crystal  space group  functional  remark  result  experiment
K2PtO2  No. 36  r²SCAN  -  energy above hull 0.0 meV/atom; cohesive energy 3.82 eV/atom; density 6.05 g/cm³; formation energy with spin-orbit coupling -1.204 eV/atom  -
BaSm2O4  No. 62  r²SCAN  4f levels left out  energy above hull 0.0 meV/atom; density 7.19 g/cm³  -
SrCrAmO4  No. 107  r²SCAN+U  -  energy above hull 0.0 meV/atom; density 8.21 g/cm³; formation energy with spin-orbit coupling -2.964 eV/atom  -
CuAlBr2Cl2  No. 5  r²SCAN+rVV10  -  energy above hull 26 meV/atom; cohesive energy 3.44 eV/atom; density 3.46 g/cm³  -
LiAgTe  No. 216  r²SCAN  -  energy above hull 11 meV/atom; cohesive energy 2.88 eV/atom; density 5.59 g/cm³; formation energy with spin-orbit coupling -0.631 eV/atom  -
MgOs2O6  No. 136  r²SCAN  -  energy above hull 0.0 meV/atom; cohesive energy 5.47 eV/atom; density 8.55 g/cm³; formation energy with spin-orbit coupling -1.584 eV/atom  -
LiHgGaCl4  C2/m  r²SCAN+rVV10  -  energy above hull 98 meV/atom; cohesive energy 2.85 eV/atom; density 3.72 g/cm³; formation energy with spin-orbit coupling -1.315 eV/atom  -
Ni(N2H4)3(NO3)2  No. 165  r²SCAN+rVV10  -  energy above hull 377 meV/atom; cohesive energy 3.63 eV/atom; density 2.24 g/cm³  -
NaSbI4  No. 12  r²SCAN+rVV10  -  energy above hull 24 meV/atom; cohesive energy 2.33 eV/atom; density 4.67 g/cm³; formation energy with spin-orbit coupling -0.696 eV/atom  -
Cs3NpBr6  P21/c  r²SCAN+U  -  energy above hull 20 meV/atom; density 4.04 g/cm³  -
Ba12Au6Sb  No. 204  r²SCAN  -  energy above hull 49 meV/atom; cohesive energy 3.15 eV/atom; density 6.32 g/cm³; formation energy with spin-orbit coupling -0.653 eV/atom  -
Cs2CoCl4  No. 62  r²SCAN+U+rVV10  -  energy above hull 0.0 meV/atom; density 3.44 g/cm³  density 3.34 g/cm³ (K2SO4 type, electron diffraction)